With MACE-MPA-0 (machine-learned potential), we obtain for ZrCoNiSi2 in I-4m2 a cell volume V of 136.4 Å³ and a number of formula units Z of 2. With DFT-LDA, we obtain for Sb2GaN2As in P3m1 a cell volume V (Z = 1) of 111.6 Å³. Calculations on manganese orthoborate (Mn3(BO3)2) in Pnnm with r²SCAN+U yield a cell volume V of 230.3 Å³ and a number of atoms in the cell of 22. With HSE, we obtain for ditantalum pentoxide (Ta2O5) in C2/m a cell volume V (Z = 2) of 252.6 Å³ and a volume per atom of 18.05 Å³. With GGA-PBEsol, we obtain for VWO4 in Cmmm (remark: not the ground state) a cell volume V (Z = 2) of 124.5 Å³. Calculations on Ga5IrHf in P4/mmm with BEEF-vdW yield a cell volume V of 122.9 Å³, a number of formula units Z of 1 and a volume per atom of 17.55 Å³. Calculations on NaO in Immm with PET-MAD-S 1.6+D3(BJ) (machine-learned potential) yield a cell volume V (8 atoms) of 100.3 Å³. With MACE-MPA-0 (machine-learned potential), we obtain for Al6AgCu2Co6 in Fmmm (remark: doubtful: it relaxed to a cell whose proportions differ from the given one's by over 8%) a cell volume V (Z = 4) of 748.5 Å³ and a volume per atom of 12.47 Å³. Calculations on ordered Cd0.5Hg0.25Zn0.25Se in Pmm2 with Stillinger-Weber (force field) yield a cell volume V (8 atoms) of 211.8 Å³. With r²SCAN+rVV10, we obtain for dibismuth tetroxide (BiO2) in C2/c a cell volume V (24 atoms) of 337.0 Å³. With PET-MAD-S 1.6 (machine-learned potential), we obtain for ZnBeSe2 in Pmc2_1 a cell volume V of 158.8 Å³ and a number of atoms in the cell of 8. With r²SCAN+U, we obtain for orthorhombic trinickel bis(arsenate) a cell volume V of 546.5 Å³ and a number of formula units Z of 4.